First-principles data

We ran r2SCAN+rVV10 on monoclinic Al2MgBa2As4 (space group C2/m) and found that its E_form is -1.01 eV/atom.
We ran hybrid DFT (HSE06) on tetragonal InPt5P (space group P4/mmm) (remark: doubtful: it includes the strain energy of another functional's geometry) and found that its E_form is -0.64 eV/atom.
When Ce4Mg5Ge6 (space group Cmc21) is calculated with DFT (r2SCAN), the E_form is -0.69 eV/atom.
We ran DFT (r2SCAN) on orthorhombic WVTa4 (space group Pmmm) (superlattice, 2/2 stacking) and found that its E_form is -0.02 eV/atom.
When triclinic VMgO3 (space group P-1) is calculated with r2SCAN+U, the E_form is -2.73 eV/atom.
When hexagonal GaMg7 (space group P-6m2) is calculated with DFT (r2SCAN), the E_form is -0.03 eV/atom.
We ran hybrid DFT (HSE06) on InAl4P5 (space group I-4) and found that its E_form is -0.65 eV/atom.
When triclinic ScPbF7 (space group P-1) is calculated with DFT (r2SCAN), the E_form is -3.02 eV/atom.
We ran DFT (r2SCAN) on monoclinic TiAmO3Cl (space group C2/m) and found that its E_form is -3.16 eV/atom.
We ran r2SCAN0 on Cs2KMnF6 (space group Fm-3m) and found that its E_form is -3.10 eV/atom.
When tetragonal Al4InTi5 (space group P4/mmm) is calculated with DFT (r2SCAN), the E_form is -0.40 eV/atom.
We ran SevenNet-0 (machine-learned potential) on monoclinic InCaGe (space group C2/m) and found that its E_form is -0.46 eV/atom.